Computed values

r²SCAN predicts that Ag3Zn4In in Pmma has an optical absorption per unit volume of a small spherical particle in water between 400 and 700 nm of 8.1 μm²/μm³ and an optical absorption per unit volume of a small spherical particle in water between 700 and 1350 nm of 2.8 μm²/μm³.
r²SCAN predicts that Mg8Pt2Au in C2/m has an optical absorption per unit volume of a small spherical particle in water between 400 and 700 nm of 20 μm²/μm³ and an optical absorption per unit volume of a small spherical particle in water between 700 and 1350 nm of 3.2 μm²/μm³.
r²SCAN predicts that CaAg4Sb2 in R-3m has an optical absorption per unit volume of a small spherical particle in water between 400 and 700 nm of 12 μm²/μm³ and an optical absorption per unit volume of a small spherical particle in water between 700 and 1350 nm of 1.4 μm²/μm³.
r²SCAN predicts that SrAgGe2 in P21/m has an optical absorption per unit volume of a small spherical particle in water between 400 and 700 nm of 12 μm²/μm³ and an optical absorption per unit volume of a small spherical particle in water between 700 and 1350 nm of 6.1 μm²/μm³.
r²SCAN predicts that Ag2AuZnGa in P21/m has an optical absorption per unit volume of a small spherical particle in water between 400 and 700 nm of 13 μm²/μm³ and an optical absorption per unit volume of a small spherical particle in water between 700 and 1350 nm of 2.9 μm²/μm³.
r²SCAN predicts that Sc2MgPt4Ga in R-3m has an optical absorption per unit volume of a small spherical particle in water between 400 and 700 nm of 31 μm²/μm³ and an optical absorption per unit volume of a small spherical particle in water between 700 and 1350 nm of 2.3 μm²/μm³.
r²SCAN gives CaRu6P4 in P-6m2 an optical absorption per unit volume of a small spherical particle in water between 400 and 700 nm of 13 μm²/μm³ and an optical absorption per unit volume of a small spherical particle in water between 700 and 1350 nm of 4.8 μm²/μm³.
r²SCAN gives CaY2Au4Al in R-3m an optical absorption per unit volume of a small spherical particle in water between 400 and 700 nm of 23 μm²/μm³ and an optical absorption per unit volume of a small spherical particle in water between 700 and 1350 nm of 4.7 μm²/μm³.
r²SCAN predicts that SrCuOSe in P63mc has an optical absorption per unit volume of a small spherical particle in water between 400 and 700 nm of 13 μm²/μm³ and an optical absorption per unit volume of a small spherical particle in water between 700 and 1350 nm of 21 μm²/μm³.
r²SCAN gives Sc2TaWC4 in P2/m an optical absorption per unit volume of a small spherical particle in water between 400 and 700 nm of 15 μm²/μm³ and an optical absorption per unit volume of a small spherical particle in water between 700 and 1350 nm of 8.5 μm²/μm³.
r²SCAN gives ScAgGa in Imm2 an optical absorption per unit volume of a small spherical particle in water between 400 and 700 nm of 19 μm²/μm³ and an optical absorption per unit volume of a small spherical particle in water between 700 and 1350 nm of 4.6 μm²/μm³.
r2SCAN+rVV10 gives Zr2TaSe6 in C2/m an optical absorption per unit volume of a small spherical particle in water between 400 and 700 nm of 19 μm²/μm³ and an optical absorption per unit volume of a small spherical particle in water between 700 and 1350 nm of 3.2 μm²/μm³.